The (01-13) facet of MgBr2 (magnesium bromide) in P-3m1 (terminated by Br over Mg) was studied in r2SCAN+rVV10, where its out-of-plane displacement of outer bromine atoms (positive away from the slab centre) equals -0.05 angstrom.
Within DFT-r2SCAN, the (010) facet of Ca2ZrSi4O12 in P21/m (terminated by half a layer of CaO2 over Si2O) is found to have an out-of-plane displacement of outer calcium atoms (positive away from the slab centre) of -0.09 angstrom and an out-of-plane displacement of outer oxygen atoms (positive away from the slab centre) of 0.02 angstrom.
Within DFT-r2SCAN, the (010) facet of CdSiN2 in Pna21 (terminated by N over CdSi) is found to have an out-of-plane displacement of outer nitrogen atoms (positive away from the slab centre) of 0.03 angstrom.
Within DFT-r2SCAN, the (10-14) facet of BaAl2O(BO3)2 in R32 (terminated by AlO over O) is found to have an out-of-plane displacement of outer aluminum atoms (positive away from the slab centre) of -0.50 angstrom and an out-of-plane displacement of outer oxygen atoms (positive away from the slab centre) of 0.06 angstrom.
Within r2SCAN+rVV10, the (101) facet of NpCl4 (neptunium tetrachloride) in I41/amd (terminated by Cl over Cl and 2 Cl) is found to have an out-of-plane displacement of outer chlorine atoms (positive away from the slab centre) of 0.59 angstrom.
Within DFT-r2SCAN, the (110) surface of Dy2Au2In in P4/mbm (ending in half a plane of In over Dy) is found to have an out-of-plane displacement of outer indium atoms (positive away from the slab centre) of -0.16 angstrom.
Within r2SCAN+U, the (01-12) facet of Sr3YCoO6 in R-3c (terminated by half a layer of Co over O) is found to have an out-of-plane displacement of outer cobalt atoms (positive away from the slab centre) of -0.12 angstrom.
Within DFT-r2SCAN, the (20-1) surface of Mg2TaN3 in C2/c (ending in Mg2TaN3 over Mg2TaN3) is found to have an out-of-plane displacement of outer nitrogen atoms (positive away from the slab centre) of 0.02 angstrom, an out-of-plane displacement of outer magnesium atoms (positive away from the slab centre) of 0.01 angstrom and an out-of-plane displacement of outer tantalum atoms (positive away from the slab centre) of -0.14 angstrom.
The (10-10) surface of HoCuAl in P-62m (ending in Ho over Cu) was studied in DFT-r2SCAN, where its out-of-plane displacement of outer holmium atoms (positive away from the slab centre) equals -0.14 angstrom.
The (001) facet of CaLaMg in P4/nmm (terminated by Ca over Mg) was studied in DFT-r2SCAN, where its out-of-plane displacement of outer calcium atoms (positive away from the slab centre) equals 0.07 angstrom.
Within DFT-r2SCAN, the (10-11) facet of Ca3GeN3 in R-3 (terminated by Ca over N) is found to have an out-of-plane displacement of outer calcium atoms (positive away from the slab centre) of -0.15 angstrom.
The (101) facet of YSc2AlC in P4/mmm (terminated by half a layer of YSc over ScAlC) was studied in DFT-r2SCAN, where its out-of-plane displacement of outer yttrium atoms (positive away from the slab centre) equals -0.32 angstrom and its out-of-plane displacement of outer scandium atoms (positive away from the slab centre) equals -0.49 angstrom.
The (100) facet of Zr2Pd2Au in Cmcm (terminated by half a layer of Au over Zr) was studied in DFT-r2SCAN, where its out-of-plane displacement of outer gold atoms (positive away from the slab centre) equals -0.15 angstrom.
Within DFT-r2SCAN, the (10-13) facet of LaPt2In in P63/mmc (terminated by half a layer of In over LaPt2) is found to have an out-of-plane displacement of outer indium atoms (positive away from the slab centre) of -0.11 angstrom.
The (010) facet of Cu2CdSnSe3S in Cm (terminated by half a layer of Cu2Se2 over CdSnSeS) was studied in DFT-r2SCAN, where its out-of-plane displacement of outer copper atoms (positive away from the slab centre) equals -0.71 angstrom and its out-of-plane displacement of outer selenium atoms (positive away from the slab centre) equals 0.30 angstrom.
Within DFT-r2SCAN, the (0001) facet of LaTiSbO6 in P-31c (terminated by half a layer of La over 3 O) is found to have an out-of-plane displacement of outer lanthanum atoms (positive away from the slab centre) of -0.57 angstrom.
Within DFT-r2SCAN, the (100) surface of ScCoC2 in P4/nmm (ending in ScCoC2 over ScCoC2) is found to have an out-of-plane displacement of outer scandium atoms (positive away from the slab centre) of -0.14 angstrom and an out-of-plane displacement of outer cobalt atoms (positive away from the slab centre) of -0.03 angstrom.
The (100) facet of TiCoPtZn in F-43m (terminated by half a layer of CoPt over TiZn) was studied in DFT-r2SCAN, where its out-of-plane displacement of outer cobalt atoms (positive away from the slab centre) equals -0.24 angstrom and its out-of-plane displacement of outer platinum atoms (positive away from the slab centre) equals -0.20 angstrom.
Within DFT-r2SCAN, the (11-20) facet of La3NiWO6S3 in P63/m (terminated by half a layer of La over S) is found to have an out-of-plane displacement of outer lanthanum atoms (positive away from the slab centre) of -0.40 angstrom.
The (210) facet of ScC (scandium monocarbide) in Pnma (terminated by C over Sc) was studied in DFT-r2SCAN, where its out-of-plane displacement of outer carbon atoms (positive away from the slab centre) equals -0.47 angstrom.
The (100) facet of Sr3Ru4Ga4 in I-43m (terminated by 2 Ga over 2 Ru) was studied in DFT-r2SCAN, where its out-of-plane displacement of outer gallium atoms (positive away from the slab centre) equals -0.13 angstrom.
The (100) surface of beta-Sn in I41/amd (ending in Sn over Sn) was studied in DFT-r2SCAN, where its out-of-plane displacement of outer tin atoms (positive away from the slab centre) equals -0.08 angstrom.
The (110) facet of CrB-type ScGa (terminated by Ga over Sc) was studied in DFT-r2SCAN, where its out-of-plane displacement of outer gallium atoms (positive away from the slab centre) equals -0.34 angstrom.
Within DFT-r2SCAN, the (101) facet of AgCu2PS4 in I-42m (terminated by half a layer of Ag over S) is found to have an out-of-plane displacement of outer silver atoms (positive away from the slab centre) of -0.81 angstrom.